Computed values

Task: estimate the PBE0 result for InAuMg2S4 (#38) (remark: doubtful: it includes the strain energy of another functional's geometry).
Answer: total-energy difference E − E(ordered I-42m) 58.64 meV atom⁻¹

Task: estimate the HSE06 result for PbCu2BeSe4 (#39) (remark: doubtful: it includes the strain energy of another functional's geometry).
Answer: total-energy difference E − E(ordered I-42m) 6.803 meV atom⁻¹